Calculated properties

formula & space group & system & functional & remark & energy of substitution [eV] \\
\hline
MgHf$_2$C & R$\bar{3}$m & $\mathrm{Si_{C}}$, 1 in 13 & rev-vdW-DF2 & doubtful: it includes the strain energy of another functional's geometry & 2.63 \\
ilmenite-type calcium stannate & - & $\mathrm{Si_{Sn}}$, 1 in 8 & r²SCAN+rVV10 & - & -2.13 \\
ZrTi$_4$Pt$_3$Si$_8$ & Pm & $\mathrm{Co_{Pt}}$ (site 2 of 3), 1 in 6 & DFT (PBEsol) & - & 0.12 \\
Zr$_6$CN & P$\bar{3}$1c & $\mathrm{P_{N}}$, 1 in 4 & HSE06 hybrid DFT & - & 1.29 \\
Ca2Cu3ZnGa4 & P-4m2 & Al substituting for Ga (site 3 of 3), 1 in 16 & DFT (PBEsol) & - & 0.29 \\
BaP$_3$ & C2/m & $\mathrm{Sb_{P}}$ (3-fold site), 1 in 24 & optB86b-vdW & doubtful: it includes the strain energy of another functional's geometry & 0.76 \\